First-principles data

| Formula | Space group | Functional | Result |
|---|---|---|---|
| WCu | R-3m | MACE-MPA-0 (machine-learned potential) | volume of the conventional unit cell (hexagonal axes) 85.89 Å³; number of formula units Z 3 |
| Ge4Si | C2/m | PET-OMat-S (machine-learned potential) | conventional cell volume 461.6 Å³; number of formula units Z 4 |
| Mn2FePtZn4 | Pmmm | r2SCAN | volume of the unit cell (Z = 1) 110.3 Å³; volume per atom 13.79 Å³ |
| MgZn5O6 | R3 | SevenNet-0 (machine-learned potential) | conventional cell volume (hexagonal axes) 445.7 Å³; number of formula units Z 3; volume per atom 12.38 Å³ |
| AlInF4 | C2/c | r2SCAN+rVV10 | unit cell volume (24 atoms) 313.9 Å³; volume per atom 13.08 Å³ |
| InAlO3 | R-3c | PBE+D3 | unit cell volume (hexagonal axes) 305.0 Å³; number of formula units Z 6 |
| Li2Au5 | C2/m | PBE | cell volume (14 atoms) 234.8 Å³ |
| YRu2Si2 | I4/mmm | PBEsol | volume of the unit cell 162.6 Å³; number of atoms in the cell 10 |
| ditantalum carbide | Fd-3m | PET-OMAD-S (machine-learned potential) | volume of the conventional unit cell 660.2 Å³; number of atoms in the cell 48 |
| PdAu14In | Amm2 | r2SCAN | unit cell volume 561.6 Å³; number of atoms in the cell 32; volume per atom 17.55 Å³ |
| HfSn3Zr4N2 | Fmmm | r2SCAN+SOC | volume of the conventional unit cell 778.2 Å³; number of atoms in the cell 40 |
| TiAgF6 | Fm-3m | PBEsol | volume of the conventional unit cell (Z = 4) 530.6 Å³ |